| Formula | Space group | Functional | Result |
|---|---|---|---|
| CsKU2O7 (cesium potassium uranium oxide) | P4/mmm, tetragonal | r²SCAN+SOC | valence spin splitting 0.00 meV; valence spin splitting coefficient α 0.00 eV Å; conduction spin splitting 0.00 meV; conduction spin splitting coefficient α 0.00 eV Å |
| NaH2SI | Pmma | r²SCAN+SOC | valence spin splitting 0.00 meV; valence spin splitting coefficient α 0.00 eV Å; conduction spin splitting 0.00 meV; conduction spin splitting coefficient α 0.00 eV Å |
| NaGaSiF6 | P312, trigonal | r²SCAN+SOC | valence spin splitting 3 meV; conduction spin splitting 0.00 meV |
| genthelvite (Zn4Be3Si3O12S) | - | r²SCAN+SOC | valence spin splitting 0.00 meV; conduction spin splitting 0.00 meV |
| FrK3H4 (francium potassium hydride) | I4/mmm, tetragonal | r²SCAN+SOC | valence spin splitting 0.00 meV; valence spin splitting coefficient α 0.00 eV Å; conduction spin splitting 0.00 meV; conduction spin splitting coefficient α 0.00 eV Å |
| AgCu2TaS4 (silver copper tantalum sulfide) | I-42m, tetragonal | r²SCAN+SOC | valence spin splitting 0.00 meV; conduction spin splitting 0.00 meV |
| RaMgPH | P3m1, trigonal | r²SCAN+SOC | valence spin splitting 1 meV; valence spin splitting coefficient α 0.05 eV Å; conduction spin splitting 41 meV |
| C13H13NOSe | P-1, triclinic | r²SCAN+SOC | valence spin splitting 0.00 meV; valence spin splitting coefficient α 0.00 eV Å; conduction spin splitting 0.00 meV; conduction spin splitting coefficient α 0.00 eV Å |
| ordered Hf0.25Zr0.75O2 | P1, triclinic | r²SCAN+SOC | valence spin splitting 0.00 meV; conduction spin splitting 32 meV |
| C16H10Fe4O12S4 | P-1 | r²SCAN+SOC | valence spin splitting 0.00 meV; valence spin splitting coefficient α 0.00 eV Å; conduction spin splitting 0.00 meV; conduction spin splitting coefficient α 0.00 eV Å |
| SrSF | Cmce, orthorhombic | r²SCAN+SOC | valence spin splitting 0.00 meV; valence spin splitting coefficient α 0.00 eV Å; conduction spin splitting 0.00 meV; conduction spin splitting coefficient α 0.00 eV Å |
| SrPb5S6 (strontium lead sulfide) | C2/m, monoclinic | r²SCAN+SOC | valence spin splitting 0.00 meV; valence spin splitting coefficient α 0.00 eV Å; conduction spin splitting 0.00 meV; conduction spin splitting coefficient α 0.00 eV Å |